compound	symmetry	theory	result
Ir3Se8	R-3	r2SCAN	energy above the convex hull 0.0 meV atom⁻¹; E_coh per atom 4.14 eV/atom; density of states at the Fermi level 0.38 per eV per atom; unrenormalized Sommerfeld coefficient γ_0 9.8 mJ/(mol K²); crystal density 9.21 g/cm³; E_form (SOC) -0.346 eV/atom
Ba8Sr3	C2/m	r2SCAN	energy above the convex hull 0.0 meV atom⁻¹; E_coh per atom 2.00 eV/atom; density of states at the Fermi level 0.59 per eV per atom; unrenormalized Sommerfeld coefficient γ_0 15.4 mJ/(mol K²); crystal density 3.19 g/cm³
In6GaBi4	P-6m2	r2SCAN+rVV10	energy above the convex hull 143 meV atom⁻¹; E_coh per atom 2.53 eV/atom; density of states at the Fermi level 0.44 per eV per atom; unrenormalized Sommerfeld coefficient γ_0 11.3 mJ/(mol K²); crystal density 8.32 g/cm³; E_form (SOC) 0.102 eV/atom
Y2RhPt5	Pbam	r2SCAN	energy above the convex hull 18 meV atom⁻¹; E_coh per atom 6.23 eV/atom; density of states at the Fermi level 0.89 per eV per atom; unrenormalized Sommerfeld coefficient γ_0 16.80 mJ/(mol K²); crystal density 15.33 g/cm³; E_form (SOC) -0.933 eV/atom
Mg6Rh2Ir	P-3m1	r2SCAN	energy above the convex hull 63 meV atom⁻¹; E_coh per atom 3.49 eV/atom; density of states at the Fermi level 0.32 per eV per atom; unrenormalized Sommerfeld coefficient γ_0 6.84 mJ/(mol K²); crystal density 6.08 g/cm³; E_form (SOC) -0.335 eV/atom
Ba2In2Bi5	P4/mmm	r2SCAN+rVV10	energy above the convex hull 62 meV atom⁻¹; E_coh per atom 3.01 eV/atom; density of states at the Fermi level 0.58 per eV per atom; unrenormalized Sommerfeld coefficient γ_0 12.24 mJ/(mol K²); crystal density 8.51 g/cm³; E_form (SOC) -0.523 eV/atom
BaAl3Ge2	C2/m	r2SCAN	energy above the convex hull 101 meV atom⁻¹; E_coh per atom 3.74 eV/atom; density of states at the Fermi level 0.17 per eV per atom; unrenormalized Sommerfeld coefficient γ_0 2.46 mJ/(mol K²); crystal density 4.29 g/cm³
SnSbSe3	R3m	r2SCAN+rVV10	energy above the convex hull 49 meV atom⁻¹; E_coh per atom 3.20 eV/atom; density of states at the Fermi level 0.57 per eV per atom; unrenormalized Sommerfeld coefficient γ_0 6.70 mJ/(mol K²); crystal density 6.01 g/cm³; E_form (SOC) -0.316 eV/atom